Computed values

r²SCAN gives Ti4GeN3 in P63/mmc a mean atoms-in-molecules (AIM) basin volume for Ti of 8.5 Å3, a mean atoms-in-molecules (AIM) basin volume for Ge of 20.6 Å3 and a mean atoms-in-molecules (AIM) basin volume for N of 11.3 Å3.

HSE06 predicts that substitutional Pb on the Tl site (PbTl) in monoclinic LiMo4Nd2O16Tl in C2/c (remark: further charges may be stable; 4f levels left out) has a (0/+) CTL above the VBM of 3.02 eV and a donor ionization energy (0/+) of 0.80 eV.

r²SCAN gives hexagonal Al3Y2Zn in P6_3/mmc an yttrium 4d density of states at the Fermi energy per eV per yttrium atom of 1.27, a zinc 3d density of states at the Fermi energy per eV per zinc atom of 0.024 and an aluminum 3p density of states at the Fermi energy per eV per aluminum atom of 0.33.

r²SCAN gives Au3Cu in Pmmn (+1.6% biaxial strain in the (001) plane) a longest Cu bond length in the first coordination shell of 2.897 angstrom and a perpendicular strain ε⊥ along the (001) normal of -2.034 %.

HSE06 predicts that monoclinic Nb2Si3V2 in C2/m has a V/N of 14.4 Å³/atom.

r2SCAN+rVV10 predicts that trigonal ClI3Pb2 in P-3m1 has a ΔE_hull of 42 meV/atom, a cohesive energy of 2.86 eV per atom, a density of 5.67 g cm⁻³ and a formation energy with SOC of -0.786 eV per atom.

r²SCAN predicts that tetragonal Al4AuBa2Si3 in P-4m2 has a barium electric field gradient (Vzz) of 3.07 ×10²¹ V/m², an asymmetry parameter η of the Ba EFG tensor of 0.85, a magnitude of the Ba quadrupole coupling constant of 17.5 MHz and a highest zero-field quadrupole resonance frequency of the Ba nuclei of 9.78 MHz.

r²SCAN predicts that monoclinic MoNiSi in P2_1/m has an absorptive part of the interband relative permittivity at 0.5 eV of 79, an absorptive part of the interband relative permittivity at 0.75 eV of 51, an absorptive part of the interband relative permittivity at 1 eV of 30, an absorptive part of the interband relative permittivity at 1.25 eV of 24, an absorptive part of the interband relative permittivity at 1.5 eV of 27 and an absorptive part of the interband relative permittivity at 2 eV of 23.